Within r2SCAN, cubic Al2 Pt1 Ru1 (space group #225) is found to have a volume of the conventional unit cell of 216.9 Å³ and a number of atoms in the cell of 16. orthorhombic Al1 Lu2 O7 Ta1 (space group #63) was studied in PBEsol, where its volume of the conventional unit cell equals 529.3 Å³ and its number of atoms in the cell equals 44. tetragonal Ba4 O11 Sr3 V2 (space group #139) was studied in r2SCAN+U+rVV10, where its volume of the conventional unit cell equals 629.6 Å³ and its number of atoms in the cell equals 40. rhombohedral As3 P1 Sn6 (space group #166) was studied in PBEsol, where its volume of the conventional unit cell (hexagonal axes) equals 881.8 Å³, its number of formula units Z equals 3 and its volume per atom equals 29.39 Å³. NaTl-type LiIn was studied in LAK, where its volume of the conventional unit cell equals 339.7 Å³ and its number of formula units Z equals 8. orthorhombic Ir2 Rh1 (space group #71) was studied in LDA, where its volume of the conventional unit cell (Z = 2) equals 81.78 Å³ and its volume per atom equals 13.63 Å³. cubic ordered Sn0.75Ge0.25C (space group #215) was studied in r2SCAN, where its volume of the conventional unit cell (8 atoms) equals 120.0 Å³. monoclinic ordered Zn0.5Hg0.5Se0.5Te0.5 (space group #8) was studied in PBEsol, where its volume of the conventional unit cell (16 atoms) equals 452.3 Å³. Within r2SCAN+rVV10, cubic Cu3 Sb4 Y3 (space group #220) is found to have a volume of the conventional unit cell of 867.6 Å³, a number of atoms in the cell of 40 and a volume per atom of 21.69 Å³. tetragonal Cu1 Rh2 Y5 (space group #140) was studied in r2SCAN, where its volume of the conventional unit cell equals 772.2 Å³ and its number of formula units Z equals 4. Within r2SCAN+U, monoclinic Cu3 Ir1 O6 Sc2 (space group #12) is found to have a volume of the conventional unit cell (24 atoms) of 295.9 Å³. KInS2 (space group C2/c) was studied in PBE, where its volume of the conventional unit cell equals 1882 Å³ and its number of formula units Z equals 16. Within r2SCAN, rhombohedral Ge2 Ni10 O16 Sb1 (space group #166) is found to have a volume of the conventional unit cell (hexagonal axes, 87 atoms) of 875.2 Å³. GeSi3 (space group P2/m) was studied in GFN1-xTB (tight binding), where its volume of the conventional unit cell equals 180.5 Å³ and its number of formula units Z equals 2. orthorhombic O4 Pr4 Se3 (space group #38) was studied in r2SCAN, where its volume of the conventional unit cell (Z = 2) equals 454.3 Å³ and its volume per atom equals 20.65 Å³. body-centered cubic Co was studied in LDA, where its volume of the conventional unit cell equals 20.35 Å³, its number of atoms in the cell equals 2 and its volume per atom equals 10.17 Å³. Within OFR2, orthorhombic Mo1 P4 Ta1 W2 (space group #38) is found to have a volume of the conventional unit cell (16 atoms) of 234.8 Å³. Within r2SCAN+rVV10, tetragonal Cd2 F7 Pm1 (space group #87) is found to have a volume of the conventional unit cell (Z = 10) of 1257 Å³. trigonal Al6 Co1 Ni1 Ru1 (space group #156) was studied in SevenNet-l3i5 (machine-learned potential), where its volume of the conventional unit cell (9 atoms) equals 139.9 Å³. Within PET-MAD-S 1.6 (machine-learned potential), cubic ordered Sc0.75Al0.25N (space group #221) is found to have a volume of the conventional unit cell (8 atoms) of 85.24 Å³. Within r2SCAN+rVV10, tetragonal As2 Si2 Zn1 (space group #141) is found to have a volume of the conventional unit cell of 421.6 Å³, a number of atoms in the cell of 20 and a volume per atom of 21.08 Å³. trigonal Br6 Ce1 Cs2 (space group #164) was studied in r2SCAN+rVV10, where its volume of the conventional unit cell (9 atoms) equals 328.7 Å³. Within HSE06+D3, hexagonal As1 C1 V2 (space group #194) is found to have a volume of the conventional unit cell (Z = 2) of 87.92 Å³. Zn4SSeTe2 (space group P-42m) was studied in PET-OMat-S+D3(BJ) (machine-learned potential), where its volume of the conventional unit cell equals 196.0 Å³ and its number of formula units Z equals 1.